Within r2SCAN+U+rVV10, EuTi16Ge15O48 [R3] is found to have a volume of the conventional unit cell (hexagonal axes, 240 atoms) of 3269 Å³.